Calculated properties

rhombohedral AlNiSi (No. 166) was studied in DFT (r2SCAN), where its unit cell volume (hexagonal axes, 18 atoms) equals 247.5 Å³.

cubic Ca6SiO8 (No. 225) was studied in DFT (r2SCAN), where its unit cell volume equals 810.6 Å³, its number of atoms in the cell equals 60 and its volume per atom equals 13.51 Å³.

orthorhombic AlMoTi2 (No. 40) was studied in hybrid DFT (HSE06), where its unit cell volume (16 atoms) equals 255.6 Å³.

Zr4B2SbS (P-6m2) was studied in hybrid DFT (HSE06), where its unit cell volume equals 140.2 Å³ and its number of formula units Z equals 1.